Computed values

AgAu5Ga [No. 123]
functional: r²SCAN
total DOS at the Fermi energy calculated with SOC: 0.30 per eV per atom